Computed values

We ran GGA-PBEsol on Rh6Zr2B (Fm-3m) and found that its frequency of the lowest Γ-point optical mode (negative values denote imaginary frequencies) is 123.9 cm⁻¹, its λ is 0.295 and its 300 K electron mean free path is 8.726 nm.
We ran MACE-MPA-0 (machine-learned potential) on Pd2CaGeSi (I4mm) and found that its frequency of the lowest Γ-point optical mode (negative values denote imaginary frequencies) is 83.55 cm⁻¹.
We ran GGA-PBEsol on molybdenum triboride (C2/m) and found that its frequency of the lowest Γ-point optical mode (negative values denote imaginary frequencies) is 203.9 cm⁻¹.
We ran GGA-PBEsol on potassium tetrafluoroaurate(III) (I4/mcm) and found that its frequency of the lowest Γ-point optical mode (negative values denote imaginary frequencies) is 48.26 cm⁻¹.
We ran GGA-PBEsol on In7N3As3Sb (Imm2) (uniaxial strain ε = -0.8% along [001]) and found that its frequency of the lowest Γ-point optical mode (negative values denote imaginary frequencies) is 24.08 cm⁻¹.
When PdTi2N (R3m) is calculated with PET-OMAD-S (machine-learned potential), the frequency of the lowest Γ-point optical mode (negative values denote imaginary frequencies) is 102.5 cm⁻¹.
We ran HSE12 on Fe2LaGe2 (I4/mmm) and found that its frequency of the lowest Γ-point optical mode (negative values denote imaginary frequencies) is 102.8 cm⁻¹.
When ZrTiSi2 (C2/m) is calculated with GGA-PBEsol, the frequency of the lowest Γ-point optical mode (negative values denote imaginary frequencies) is -85.35 cm⁻¹.